{"compound": "BiYRb₂Te₄", "space_group": "No. 10", "method": "r²SCAN+rVV10", "cell volume [Å³]": 300.7, "number of formula units Z": 1, "volume per atom [Å³]": 37.59}
{"compound": "CoAsS", "space_group": "Pca21", "method": "r2SCAN meta-GGA", "cell volume (Z = 4) [Å³]": 172.0, "volume per atom [Å³]": 14.33}
{"compound": "Hg₄SSeTe₂", "space_group": "No. 115", "method": "r2SCAN meta-GGA", "cell volume (8 atoms) [Å³]": 253.0}
{"compound": "AgSr₆N", "space_group": "No. 12", "method": "r²SCAN+rVV10", "cell volume [Å³]": 629.1, "number of atoms in the cell": 16, "volume per atom [Å³]": 39.32}
{"compound": "B4N4Se3", "space_group": "P2", "method": "r2SCAN meta-GGA", "cell volume (Z = 1) [Å³]": 184.4, "volume per atom [Å³]": 16.76}
{"compound": "SrLiBO₃", "space_group": "No. 14", "method": "r2SCAN meta-GGA", "cell volume (24 atoms) [Å³]": 281.3}
{"compound": "RbC", "space_group": "No. 71", "method": "PET-OMat-S (machine-learned potential)", "cell volume [Å³]": 249.4, "number of atoms in the cell": 8}
{"compound": "CuGe₃Si", "space_group": "No. 164", "method": "SCAN", "cell volume [Å³]": 978.0, "number of formula units Z": 10}